Calculated properties

C2H8CdCl2N4S2 [Pmn21]
functional: r²SCAN+rVV10
magnitude of e²qQ/h at the S site: 34.5 MHz
maximum sulfur nuclear quadrupole resonance (NQR) frequency: 17.5 MHz

rhombohedral Na4BiIn3S8 [R-3m, no. 166], temperature: 300 K
functional: r²SCAN
phonon frequency below which 50% of the heat is carried for a grain size of 100 nm: 51 cm-1
phonon frequency below which 90% of the heat is carried for a grain size of 100 nm: 168 cm-1

orthorhombic La2Ti2O7 [Cmc21, no. 36], electron transport
functional: r²SCAN + spin-orbit coupling
maximum S²σ/τ at 300 K for abs(S) ≥ 100 μV/K: 7.0 ×10¹⁰ W/(m K² s)

melt-quenched amorphous Mo58Ti16P14Nb12
functional: r²SCAN
remark: a learned potential made the glass
mass per unit volume: 8.25 g/cc

tetragonal CoNiZn2 [P4/mmm, no. 123]
functional: r²SCAN
ω_p: 5.72 eV
root-mean-square Fermi velocity: 7.13 ×10⁵ m/s
ρ_0λ product: 12.0 ×10⁻¹⁶ Ω m²
lowest plasma frequency ω_p: 5.25 eV
plasma frequency along the direction where it is highest: 6.56 eV
product of resistivity and electron mean free path along the most favourable axis: 10.3 ×10⁻¹⁶ Ω m²

KSrCaYTe4 [Imma]
functional: r²SCAN+rVV10
net magnetic moment μ: 0.00 μ_B/atom

tetragonal NbGa2Al [I4/mmm, no. 139]
functional: r²SCAN
unscreened plasma energy of the conduction electrons: 1.90 eV
smallest principal value of unscreened ħω_p: 1.38 eV
lowest volume plasmon energy E_p: 16.89 eV
total solar absorptance of an opaque surface: 49 %
visible light transmittance of a 10 nm film: 19 %
hyperbolic bandwidth: 0.06 eV

CuPuSnS3 [P21/m]
functional: r²SCAN shifted to the HSE06 gap
principal refractive index at 589 nm (axis nearly normal to the ab plane): 3.00
refractive index at 589 nm for light polarized at 6° to a: 3.45
n (E ∥ b, λ = 589 nm): 3.47